DFT results

Crystal; Method; Remark; High-frequency dielectric constant ε_∞; Static dielectric constant κ
amorphous Sn63Ga27Zn10 oxide; r²SCAN+rVV10; a learned potential made the glass; 4.13; 14.8
non-crystalline silicon aluminum strontium oxide (Al/(Si+Al+Sr) = 0.15, Sr/(Si+Al+Sr) = 0.15); r²SCAN+rVV10; a learned potential made the glass; 2.35; 5.74
amorphous Y49Hf28Ta23 oxide; r²SCAN+rVV10; a learned potential made the glass; 4.15; 20.6
non-crystalline titanium lanthanum silicon hafnium oxide (La/(Ti+La+Si+Hf) = 0.22, Si/(Ti+La+Si+Hf) = 0.2, Hf/(Ti+La+Si+Hf) = 0.14); r²SCAN+rVV10; a learned potential made the glass; 4.12; 18.4
non-crystalline SiSrCaON (25.9 at.% Si, 14.5 at.% Sr, 3.5 at.% Ca, 28.6 at.% O and 27.5 at.% N); r²SCAN+rVV10; a learned potential made the glass; 3.31; 10.6
non-crystalline silicon yttrium aluminum oxide (Y/(Si+Y+Al) = 0.18, Al/(Si+Y+Al) = 0.1); r²SCAN+rVV10; a learned potential made the glass; 2.51; 6.19
non-crystalline SiN0.852 (2.782 g/cm3); r²SCAN+rVV10; a learned potential made the glass; 6.97; 11.4
non-crystalline tantalum titanium oxide (Ta0.8Ti0.2O2.4); r²SCAN+rVV10; a learned potential made the glass; 4.47; 20.2
amorphous Ge32As13Se55; r²SCAN+rVV10; a learned potential made the glass; 8.33; 11.9
amorphous Si53Mg39La8 oxynitride with 15% N; r²SCAN+rVV10; a learned potential made the glass; 2.91; 9.47
amorphous Si39N36C25 at 3.017 g/cm³; r²SCAN+rVV10; a learned potential made the glass; 6.83; 12.1
non-crystalline aluminum hafnium oxide (Hf/(Al+Hf) = 0.29); r²SCAN+rVV10; a learned potential made the glass; 3.33; 12.7
non-crystalline Si-Te-Ge-Se (26 at.% Te, 24 at.% Ge and 24 at.% Se, balance Si); r²SCAN+rVV10; a learned potential made the glass; 9.84; 13.8
non-crystalline As-S-Ga (36 at.% S and 28 at.% Ga, balance As); r²SCAN+rVV10; a learned potential made the glass; 8.68; 14.6
non-crystalline lanthanum hafnium aluminum oxide (Hf/(La+Hf+Al) = 0.34, Al/(La+Hf+Al) = 0.29); r²SCAN+rVV10; a learned potential made the glass; 3.88; 18.9
non-crystalline AlBaBON (18.6 at.% Al, 15 at.% Ba, 10.6 at.% B, 49.6 at.% O and 6.1 at.% N); r²SCAN+rVV10; a learned potential made the glass; 2.98; 10.4
non-crystalline zinc gallium oxide (Ga/(Zn+Ga) = 0.46); r²SCAN+rVV10; a learned potential made the glass; 3.78; 11.6
non-crystalline tantalum lanthanum oxide (Ta0.84La0.16O2.34); r²SCAN+rVV10; a learned potential made the glass; 4.19; 20.2
amorphous La80Zr13Hf7 oxide; r²SCAN+rVV10; a learned potential made the glass; 4.38; 27.3
amorphous Bi53Pb33Ta14 oxide; r²SCAN+rVV10; a learned potential made the glass; 5.00; 25.8
amorphous Nb78Ta15Ti7 oxide; r²SCAN+rVV10; a learned potential made the glass; 4.55; 26.0
non-crystalline tantalum tellurium oxide (Te/(Ta+Te) = 0.26); r²SCAN+rVV10; a learned potential made the glass; 4.30; 20.2
non-crystalline Zr-Ti-O (cation ratio Zr:Ti = 65:35); r²SCAN+rVV10; a learned potential made the glass; 5.01; 26.3
non-crystalline hafnium silicon tantalum oxide (Hf0.89Si0.06Ta0.05O2.025); r²SCAN+rVV10; a learned potential made the glass; 4.26; 18.8